DFT results

CdSnZn2Te4 [C2/m]; MACE-MPA-0 (machine-learned potential); ΔHf: -0.26 eV atom⁻¹